Computed values

CAM-B3LYP gives Al3As2Bi5In4 in R3m, rhombohedral a conventional cell volume (hexagonal axes) of 1359 Å³ and a number of atoms in the cell of 42. r2SCAN predicts that CrF2NaO in Pnma, orthorhombic has a conventional cell volume of 217.6 Å³ and a number of atoms in the cell of 20. LDA gives Ag2BiIn4SbTe4 in C222, orthorhombic a conventional cell volume (24 atoms) of 797.0 Å³. LDA gives fcc silver a conventional cell volume (4 atoms) of 64.15 Å³ and a volume per atom of 16.04 Å³. SevenNet-0 (machine-learned potential) gives V4W2MnFe in Pmm2 a conventional cell volume (8 atoms) of 106.0 Å³ and a volume per atom of 13.25 Å³. PET-OMat-S (machine-learned potential) gives TiNi3Al2 in P-3m1 a conventional cell volume (6 atoms) of 75.18 Å³. r²SCAN+D3(BJ)-ATM gives KLaO6Sn2 in P4/mmm, tetragonal a conventional cell volume (Z = 1) of 133.0 Å³ and a volume per atom of 13.30 Å³. vdW-DF2 predicts that In4AsPSb2 in I-4 has a conventional cell volume of 559.1 Å³ and a number of formula units Z of 2. r²SCAN+rVV10 predicts that C6H8ClNO2 in P-1 has a conventional cell volume of 328.7 Å³ and a number of formula units Z of 2. r2SCAN predicts that Ga2TiV in P4/mmm, tetragonal has a conventional cell volume of 59.44 Å³ and a number of formula units Z of 1. MACE-MPA-0+D3(BJ) (machine-learned potential) gives AgAsO4Sr in Cmcm, orthorhombic a conventional cell volume (Z = 4) of 432.4 Å³. r²SCAN+rVV10 predicts that osmium ditelluride in Pnnm, orthorhombic has a conventional cell volume of 137.9 Å³, a number of formula units Z of 2 and a volume per atom of 22.99 Å³. GFN1-xTB (tight binding) predicts that Al2As4Ga3InP2 in P1, triclinic has a conventional cell volume (Z = 1) of 275.9 Å³. r²SCAN+rVV10 gives CsGdHgSe3 in Cmcm a conventional cell volume (24 atoms) of 749.3 Å³. PET-OMAD-S (machine-learned potential) predicts that Ag2Al2SSe3 in C2, monoclinic has a conventional cell volume (16 atoms) of 369.3 Å³. TM predicts that Pt2CuLi in Pmmm has a conventional cell volume of 52.72 Å³ and a number of atoms in the cell of 4. Stillinger-Weber (force field) gives HgCd4S2Te3 in R3m a conventional cell volume (hexagonal axes) of 900.4 Å³ and a number of formula units Z of 3. PET-MAD-S 1.6 (machine-learned potential) predicts that AgAu8Cu6 in R-3, rhombohedral has a conventional cell volume (hexagonal axes) of 739.9 Å³ and a number of atoms in the cell of 45. PBE+D3+SOC gives cadmium chloride in P6_3mc, hexagonal a conventional cell volume (Z = 2) of 150.5 Å³. HSE06 gives Sc4ZrAu in P4/mmm a conventional cell volume of 140.1 Å³ and a number of formula units Z of 1. r2SCAN gives BeHgS4Zn2 in R3m, rhombohedral a conventional cell volume (hexagonal axes) of 471.8 Å³ and a number of atoms in the cell of 24. BEEF-vdW predicts that Br4I2Rb2Ti in C2/m, monoclinic has a conventional cell volume of 702.9 Å³, a number of formula units Z of 2 and a volume per atom of 39.05 Å³. r²SCAN+rVV10 gives CsPuH2Cl8 in P-1 a conventional cell volume of 314.8 Å³ and a number of atoms in the cell of 12. MACE-MPA-0 (machine-learned potential) predicts that FeNi3S4 in P-43m, cubic has a conventional cell volume of 132.3 Å³ and a number of atoms in the cell of 8. PBE predicts that V2C in P-3m1 has a conventional cell volume of 32.67 Å³, a number of atoms in the cell of 3 and a volume per atom of 10.89 Å³. r2SCAN gives KPtTeO6 in P312 a conventional cell volume of 141.4 Å³ and a number of formula units Z of 1. r2SCAN gives cadmium indium sulfide in P-42m, tetragonal a conventional cell volume (7 atoms) of 182.4 Å³ and a volume per atom of 26.06 Å³. BEEF-vdW gives La3STe2 in C2/m, monoclinic a conventional cell volume (12 atoms) of 378.1 Å³ and a volume per atom of 31.50 Å³. PBE predicts that CaGe4Mg7 in P-43m, cubic has a conventional cell volume (12 atoms) of 277.4 Å³. PET-OMAD-S (machine-learned potential) gives BaMgPd2Cd2 in P-3m1 a conventional cell volume (6 atoms) of 141.3 Å³. r²SCAN+rVV10 gives K4P3 in Cmcm a conventional cell volume (Z = 4) of 820.4 Å³ and a volume per atom of 29.30 Å³. MACE-MPA-0 (machine-learned potential) predicts that Ag12BaSr2 in Fmmm, orthorhombic has a conventional cell volume (60 atoms) of 1491 Å³.